Computed values

| crystal | symmetry | case | theory | remark | result |
|---|---|---|---|---|---|
| SrPd2AsP | I4/mmm | - | DFT (r2SCAN) | - | plasma frequency 3.87 eV; rms Fermi velocity 5.56 ×10⁵ m/s; resistivity times mean free path 20.0 ×10⁻¹⁶ Ω m²; lowest plasma frequency 1.76 eV; highest plasma frequency 4.58 eV; resistivity times mean free path along best axis 14.6 ×10⁻¹⁶ Ω m² |
| Ta3Tl | P4/mmm | at a pressure of 1.5 GPa | vdW-DF3-opt1 | - | lowest optical phonon at the zone centre (negative if imaginary) 107.2 cm⁻¹ |
| Sc4MgCo3 | P4/mmm | - | DFT (r2SCAN) | - | log moment slope with log volume 1.44; hydrostatic bulk modulus 73.9 GPa |
| melt-quenched amorphous In–Ga–Zn–O (14.3 at.% In, 14.3 at.% Ga, 14.3 at.% Zn and 57.1 at.% O) | - | O-site vacancy (V_O), averaged over sites | hybrid DFT (HSE06) | this method failed its lab check; a learned potential made the glass; only 2 of 12 sites gave a value | transition level above valence band (0/-2) 3.54 eV; transition level below conduction band (0/-2) -0.80 eV |
| zinc-blende InP | F-43m | O on P's site next to O on P's site | DFT (r2SCAN) | - | binding energy (positive if they attract) (O_P(+1) + O_P(+1) → O_P–O_P(+2)) -0.20 eV; binding energy (positive if they attract) (O_P(0) + O_P(0) → O_P–O_P(0)) 0.77 eV |
| potassium in rhodium at 900 K | - | - | DFT (r2SCAN) | - | free energy of segregation to grain boundaries -1.719 eV; segregation energy at the deepest site -2.074 eV; volume added per dissolved atom 8.984 Å³ |
| Sr3NF3 | Pm-3m | (210)-oriented surface, terminated by Sr2NF over SrF2, from the bulk band edges | DFT (r2SCAN) | - | surface ionization energy 2.3 eV |
| Y4InS2 | Cmcm | (001)-oriented surface, terminated by half a layer of YIn over Y | r2SCAN+rVV10 | - | outer atoms move out from slab middle (Y) -0.05 Å; outer atoms move out from slab middle (In) -0.31 Å |